Calculations on MgZr3C2N2 [I4/mmm, No. 139] with r²SCAN yield a unit cell volume (16 atoms) of 197.0 Å³.
Calculations on SrAl2ZrO6 [R32, No. 155] with GGA-PBE yield a unit cell volume (hexagonal axes) of 317.0 Å³ and a number of atoms in the cell of 30.
With r²SCAN+D3(BJ), we obtain for Al4Te2SeS [R3m, No. 160] a unit cell volume (hexagonal axes) of 649.2 Å³ and a number of formula units Z of 3.
Calculations on Y6Co4AgAu [I4/mmm, No. 139] with MACE-MPA-0 (machine-learned potential) yield a unit cell volume (Z = 2) of 494.1 Å³ and a volume per atom of 20.59 Å³.
With WC, we obtain for MgIn2Sb [Cm, No. 8] a unit cell volume (8 atoms) of 208.2 Å³.
With BLYP, we obtain for YAl3O6 [R3, No. 146] a unit cell volume (hexagonal axes, Z = 3) of 305.9 Å³.
With r²SCAN, we obtain for Zr2PdC [Cmcm, No. 63] a unit cell volume (16 atoms) of 256.6 Å³ and a volume per atom of 16.04 Å³.
Calculations on LiCu3Ti2O6 [P6_3/mcm, No. 193] with r²SCAN+U yield a unit cell volume (24 atoms) of 267.4 Å³.